Computed values

| formula | space group | method | result | lab value |
|---|---|---|---|---|
| AlB2-type U2Ti | - | PBEsol with spin–orbit coupling | EPC constant λ 0.58; Σλ_ν/λ for the three lowest phonon branches (ν = 1–3) 60 %; superconducting transition temperature 1.3 K; superconducting critical temperature Tc (anisotropic calculation) 1.8 K; critical temperature Tc estimated with McMillan's equation 1.6 K; Allen–Dynes Tc 1.7 K | - |
| Co2Ni | Cmcm | PBEsol | EPC constant λ for minority-spin electrons 0.46; minority-spin transport electron-phonon coupling constant 0.46 | - |
| Heusler ScNi2Sn | Fm-3m | PBEsol with spin–orbit coupling | EPC constant λ 0.49; Σλ_ν/λ for the three lowest phonon branches (ν = 1–3) 56 %; superconducting transition temperature 0.82 K; superconducting critical temperature Tc (anisotropic calculation) 0.98 K; critical temperature Tc estimated with McMillan's equation 0.91 K; Allen–Dynes Tc 0.93 K | - |
| face-centered cubic Li | - | r2SCAN | EPC constant λ 0.37; superconducting transition temperature 0.16 K; superconducting critical temperature Tc (anisotropic calculation) 0.17 K; critical temperature Tc estimated with McMillan's equation 0.20 K; Allen–Dynes Tc 0.20 K; superconducting energy gap 0.024 meV | Li (phase not stated): electron–phonon coupling constant 0.41 (empirical, from tunnelling, Tc and specific heat), superconducting temperature 0.0004 K (approximate, ambient pressure) |